r2SCAN+U predicts that Co2YKO5 (P2/c) has a magnetic moment of 0.00 μB/formula unit.
r2SCAN meta-GGA predicts that YMoB2O6 (R-3) has a net moment of 0.00 μB/formula unit.
r2SCAN meta-GGA gives SrPd2 (P63/mmc) a total magnetic moment of 0.00 μB/formula unit.
PBEsol+SOC predicts that FeAlSr6O2 (Fm-3m) (remark: another spin order may be lower) has a magnetic moment of 1.84 μB per formula unit.
r2SCAN+rVV10 predicts that Mo3KTe3 (P6_3/m) has a magnetic moment of 0.00 μB per formula unit.
r2SCAN meta-GGA predicts that CrCaS2 (P4/nmm) (remark: another spin order may be lower) has a total magnetic moment of 4.00 μB/formula unit.
PBE+U predicts that Ni7PbO12 (R-3) (remark: another spin order may be lower) has a total magnetic moment of 8.0 μB per formula unit.
DFT (PBEsol) gives Fe2CoNiB4 (Pm) (remark: another spin order may be lower) a net moment per formula unit of 0.93 μB.
r2SCAN meta-GGA predicts that L10-ordered IrMn has a net moment per formula unit of 0.00 μB.
r2SCAN meta-GGA gives Ga2Mg3La (C2/m) a magnetic moment per formula unit of 0.00 μB.
r2SCAN meta-GGA gives NaAs2F7 (C2) a net magnetic moment of 0.00 μB/formula unit.
r2SCAN meta-GGA predicts that V2CrTe4 (Cm) has a magnetic moment per formula unit of 2.13 μB.